First-principles data

## La5Al9 in R-3m
r2SCAN results
N(E_F): 0.67 per eV per atom

## BaMgAu2 in Pnma
r2SCAN results
N(E_F): 0.50 per eV per atom

## Zr6CoBi2 in P-62m
r2SCAN results
N(E_F): 0.66 per eV per atom

## Y4ZrAg5 in P4/mmm
r2SCAN results
N(E_F): 0.56 per eV per atom

## Hf3CN2 in P-3m1
r2SCAN results
N(E_F): 0.26 per eV per atom

## CsYbS2 in P63/mmc
r2SCAN+rVV10 results
N(E_F): 0.42 per eV per atom

## La2Rh4PtB4 in Fmmm
r2SCAN results
N(E_F): 0.42 per eV per atom

## Ca2Zn3Al in Fmmm
r2SCAN results
N(E_F): 0.57 per eV per atom

## Sr2PdPt3Sn4 in P-4m2
r2SCAN results
N(E_F): 0.43 per eV per atom

## Pd2Pt4Sb in P1
r2SCAN results
N(E_F): 0.80 per eV per atom

## D03 NdMg3
r2SCAN results
N(E_F): 0.45 per eV per atom

## Ag3Au3Zn2 in Cmcm
r2SCAN results
N(E_F): 0.30 per eV per atom

## La4Ag3O4S4 in I-42m
r2SCAN results
N(E_F): 0.38 per eV per atom

## Ti2Au6Zn in C2/m
r2SCAN results
N(E_F): 0.41 per eV per atom

## Au2Ga3Al in P-4m2
r2SCAN results
N(E_F): 0.30 per eV per atom

## Ca4SbTe3 in Pm-3m
r2SCAN+rVV10 results
N(E_F): 0.54 per eV per atom

## SrLa3Al8 in P3m1
r2SCAN results
N(E_F): 0.57 per eV per atom

## Sc3Fe2Co7 in R-3m
r2SCAN results
N(E_F): 0.61 per eV per atom

## Ti2In5 in P4/mbm
r2SCAN results
N(E_F): 0.37 per eV per atom

## IrPtZn2 in P4/mmm
r2SCAN results
N(E_F): 0.28 per eV per atom

## YPdAgSi2 in I-4m2
r2SCAN results
N(E_F): 0.29 per eV per atom

## Sc6ZnBi2 in P-62m
r2SCAN results
N(E_F): 0.49 per eV per atom

## Ca3Mg4Cu2 in C2/m
r2SCAN results
N(E_F): 0.61 per eV per atom

## La2Rh5Cu5 in Pmmm
r2SCAN results
N(E_F): 0.62 per eV per atom